DFT results

According to r²SCAN+rVV10, monoclinic CeHg₃Se₂F₆ in C2/m has a volume of 18.1 Å³/atom.
At the r²SCAN+rVV10 level, hexagonal CsK₃ZnBi₂ in P6₃/mmc shows a volume of 42.1 Å³/atom.